{"formula": "Ca3InP3", "sg": "Pnma", "xc": "r2SCAN + SOC", "undoped electrical conductivity over relaxation time at 600 K [×10¹⁸ per Ω m s]": 1.5e-05, "undoped electrical conductivity over relaxation time at 900 K [×10¹⁸ per Ω m s]": 0.0020}
{"formula": "orthorhombic indium sesquitelluride", "sg": "Imm2", "xc": "r2SCAN + SOC", "remark": "The undoped crystal's own electrons and holes change the coefficient by 10 μV/K or more up to 10¹⁸ per cm³ at 600 K and up to 10¹⁹ at 900 K, and the second set's often at heavier doping and lower temperature too. Those values, of which some even have their sign reversed, hang on the gap, and on giving electrons and holes the same relaxation time. r2SCAN usually makes a gap too narrow. HSE06 gives these bands a gap of 0.86 eV", "undoped electrical conductivity over relaxation time at 300 K [×10¹⁸ per Ω m s]": 3.1e-05, "undoped electrical conductivity over relaxation time at 600 K [×10¹⁸ per Ω m s]": 0.020, "undoped electrical conductivity over relaxation time at 900 K [×10¹⁸ per Ω m s]": 0.23}
{"formula": "open-framework Si (Si24)", "sg": "Cmcm", "xc": "r2SCAN + SOC", "remark": "The undoped crystal's own electrons and holes change the coefficient by 10 μV/K or more up to 10¹⁹ per cm³ at 900 K, and the second set's often at heavier doping and lower temperature too. Those values hang on the gap, and on giving electrons and holes the same relaxation time. r2SCAN usually makes a gap too narrow. HSE06 gives these bands a gap of 1.03 eV", "a-axis electrical conductivity per relaxation time σ/τ of the undoped material at 600 K [×10¹⁸ per Ω m s]": 0.025, "a-axis electrical conductivity per relaxation time σ/τ of the undoped material at 900 K [×10¹⁸ per Ω m s]": 0.40, "σb/τ (undoped, 600 K) [×10¹⁸ per Ω m s]": 0.0057, "σb/τ (undoped, 900 K) [×10¹⁸ per Ω m s]": 0.091, "σcc/τ at zero doping and T = 600 K [×10¹⁸ per Ω m s]": 0.0018, "σcc/τ at zero doping and T = 900 K [×10¹⁸ per Ω m s]": 0.033}
{"formula": "B20 osmium monosilicide", "xc": "r2SCAN + SOC", "remark": "The undoped crystal's own electrons and holes change the coefficient by 10 μV/K or more up to 10¹⁸ per cm³ at 300 K, up to 10²⁰ at 600 K and up to 10²⁰ at 900 K, and the second set's often at heavier doping and lower temperature too. Those values hang on the gap, and on giving electrons and holes the same relaxation time. HSE06 gives these bands a gap of 0.77 eV", "undoped electrical conductivity over relaxation time at 300 K [×10¹⁸ per Ω m s]": 0.019, "undoped electrical conductivity over relaxation time at 600 K [×10¹⁸ per Ω m s]": 0.87, "undoped electrical conductivity over relaxation time at 900 K [×10¹⁸ per Ω m s]": 3.7}
{"formula": "Ag2SnTe3", "sg": "Cmc21", "xc": "r2SCAN + SOC", "remark": "The undoped crystal's own electrons and holes change the coefficient by 10 μV/K or more up to 10¹⁸ per cm³ at 300 K, up to 10¹⁹ at 600 K and up to 10²⁰ at 900 K, and the second set's often at heavier doping and lower temperature too. Those values, of which some even have their sign reversed, hang on the gap, and on giving electrons and holes the same relaxation time. r2SCAN usually makes a gap too narrow. HSE06 gives these bands a gap of 0.38 eV", "σcc/τ at zero doping and T = 300 K [×10¹⁸ per Ω m s]": 0.22, "σcc/τ at zero doping and T = 600 K [×10¹⁸ per Ω m s]": 1.0, "σcc/τ at zero doping and T = 900 K [×10¹⁸ per Ω m s]": 2.5}
{"formula": "monoclinic LaP7", "sg": "P2_1/c", "xc": "HSE06 + SOC", "undoped electrical conductivity over relaxation time at 900 K [×10¹⁸ per Ω m s]": 0.0019}
{"formula": "tetragonal ThGeSe", "sg": "I4/mmm", "xc": "r2SCAN + SOC", "remark": "The undoped crystal's own electrons and holes change the coefficient by 10 μV/K or more up to 10²¹ per cm³ at 300 K, up to 10²¹ at 600 K and up to 10²¹ at 900 K, and the second set's often at heavier doping and lower temperature too. Those values hang on the overlap, and on giving electrons and holes the same relaxation time. r2SCAN can close a real gap", "undoped electrical conductivity over relaxation time at 300 K [×10¹⁸ per Ω m s]": 210, "undoped electrical conductivity over relaxation time at 600 K [×10¹⁸ per Ω m s]": 220, "undoped electrical conductivity over relaxation time at 900 K [×10¹⁸ per Ω m s]": 250}
{"formula": "orthorhombic ErWC2", "sg": "Pnma", "xc": "r2SCAN + SOC", "remark": "The undoped crystal's own electrons and holes change the coefficient by 10 μV/K or more up to 10²¹ per cm³ at 300 K, up to 10²¹ at 600 K and up to 10²¹ at 900 K, and the second set's often at heavier doping and lower temperature too. Those values, of which some even have their sign reversed, hang on the overlap, and on giving electrons and holes the same relaxation time. r2SCAN can close a real gap", "undoped electrical conductivity over relaxation time at 300 K [×10¹⁸ per Ω m s]": 200, "undoped electrical conductivity over relaxation time at 600 K [×10¹⁸ per Ω m s]": 200, "undoped electrical conductivity over relaxation time at 900 K [×10¹⁸ per Ω m s]": 200}
{"formula": "orthorhombic Rh2Se3", "sg": "Pbcn", "xc": "r2SCAN + SOC", "remark": "The undoped crystal's own electrons and holes change the coefficient by 10 μV/K or more up to 10²⁰ per cm³ at 300 K, up to 10²⁰ at 600 K and up to 10²¹ at 900 K, and the second set's often at heavier doping and lower temperature too. Those values, of which some even have their sign reversed, hang on the overlap, and on giving electrons and holes the same relaxation time. r2SCAN can close a real gap. HSE06 gives these bands a gap of 0.20 eV", "a-axis electrical conductivity per relaxation time σ/τ of the undoped material at 300 K [×10¹⁸ per Ω m s]": 8.0, "a-axis electrical conductivity per relaxation time σ/τ of the undoped material at 600 K [×10¹⁸ per Ω m s]": 10, "a-axis electrical conductivity per relaxation time σ/τ of the undoped material at 900 K [×10¹⁸ per Ω m s]": 14, "σb/τ (undoped, 300 K) [×10¹⁸ per Ω m s]": 5.1, "σb/τ (undoped, 600 K) [×10¹⁸ per Ω m s]": 7.2, "σb/τ (undoped, 900 K) [×10¹⁸ per Ω m s]": 11}
{"formula": "hexagonal ScRuP", "sg": "P-62m", "xc": "r2SCAN + SOC", "remark": "The undoped crystal's own electrons and holes change the coefficient by 10 μV/K or more up to 10²¹ per cm³ at 300 K, up to 10²¹ at 600 K and up to 10²¹ at 900 K, and the second set's often at heavier doping and lower temperature too. Those values, of which some even have their sign reversed, hang on the overlap, and on giving electrons and holes the same relaxation time. r2SCAN can close a real gap. HSE06 gives these bands no gap", "a-axis electrical conductivity per relaxation time σ/τ of the undoped material at 300 K [×10¹⁸ per Ω m s]": 47, "a-axis electrical conductivity per relaxation time σ/τ of the undoped material at 600 K [×10¹⁸ per Ω m s]": 46, "a-axis electrical conductivity per relaxation time σ/τ of the undoped material at 900 K [×10¹⁸ per Ω m s]": 46, "σcc/τ at zero doping and T = 300 K [×10¹⁸ per Ω m s]": 940, "σcc/τ at zero doping and T = 600 K [×10¹⁸ per Ω m s]": 930, "σcc/τ at zero doping and T = 900 K [×10¹⁸ per Ω m s]": 920}
{"formula": "chalcopyrite InAlAs2", "sg": "I-42d", "xc": "r2SCAN + SOC", "a-axis electrical conductivity per relaxation time σ/τ of the undoped material at 900 K [×10¹⁸ per Ω m s]": 0.0017, "σcc/τ at zero doping and T = 900 K [×10¹⁸ per Ω m s]": 0.0017}
{"formula": "orthorhombic ZrPtGe", "sg": "Pnma", "xc": "HSE06 + SOC", "a-axis electrical conductivity per relaxation time σ/τ of the undoped material at 300 K [×10¹⁸ per Ω m s]": 15, "a-axis electrical conductivity per relaxation time σ/τ of the undoped material at 600 K [×10¹⁸ per Ω m s]": 16, "a-axis electrical conductivity per relaxation time σ/τ of the undoped material at 900 K [×10¹⁸ per Ω m s]": 18, "σb/τ (undoped, 300 K) [×10¹⁸ per Ω m s]": 26, "σb/τ (undoped, 600 K) [×10¹⁸ per Ω m s]": 31, "σb/τ (undoped, 900 K) [×10¹⁸ per Ω m s]": 38}
{"formula": "tetragonal Pt5InAs", "sg": "P4/mmm", "xc": "HSE06 + SOC", "a-axis electrical conductivity per relaxation time σ/τ of the undoped material at 300 K [×10¹⁸ per Ω m s]": 160, "a-axis electrical conductivity per relaxation time σ/τ of the undoped material at 600 K [×10¹⁸ per Ω m s]": 160, "a-axis electrical conductivity per relaxation time σ/τ of the undoped material at 900 K [×10¹⁸ per Ω m s]": 170, "σcc/τ at zero doping and T = 300 K [×10¹⁸ per Ω m s]": 260, "σcc/τ at zero doping and T = 600 K [×10¹⁸ per Ω m s]": 260, "σcc/τ at zero doping and T = 900 K [×10¹⁸ per Ω m s]": 270}
{"formula": "hexagonal Ba3Sr3Sb2N2", "sg": "P6_3/mmc", "xc": "r2SCAN + SOC", "remark": "The undoped crystal's own electrons and holes change the coefficient by 10 μV/K or more up to 10¹⁸ per cm³ at 900 K, and the second set's often at heavier doping and lower temperature too. Those values hang on the gap, and on giving electrons and holes the same relaxation time. r2SCAN usually makes a gap too narrow. HSE06 gives these bands a gap of 1.25 eV", "a-axis electrical conductivity per relaxation time σ/τ of the undoped material at 600 K [×10¹⁸ per Ω m s]": 0.00034, "a-axis electrical conductivity per relaxation time σ/τ of the undoped material at 900 K [×10¹⁸ per Ω m s]": 0.015, "σcc/τ at zero doping and T = 600 K [×10¹⁸ per Ω m s]": 0.00053, "σcc/τ at zero doping and T = 900 K [×10¹⁸ per Ω m s]": 0.019}
{"formula": "Ag2InF5", "sg": "Cmcm", "xc": "r2SCAN + SOC", "remark": "The undoped crystal's own electrons and holes change the coefficient by 10 μV/K or more up to 10¹⁸ per cm³ at 900 K, and the second set's often at heavier doping and lower temperature too. Those values hang on the gap, and on giving electrons and holes the same relaxation time. r2SCAN usually makes a gap too narrow. HSE06 gives these bands a gap of 2.95 eV; The holes are so heavy that they may hop rather than move in bands, which the calculation assumes", "undoped electrical conductivity over relaxation time at 900 K [×10¹⁸ per Ω m s]": 0.0012}
{"formula": "tetragonal K2Mg5Sn3", "sg": "I4/mmm", "xc": "HSE06 + SOC", "undoped electrical conductivity over relaxation time at 300 K [×10¹⁸ per Ω m s]": 19, "undoped electrical conductivity over relaxation time at 600 K [×10¹⁸ per Ω m s]": 27, "undoped electrical conductivity over relaxation time at 900 K [×10¹⁸ per Ω m s]": 37}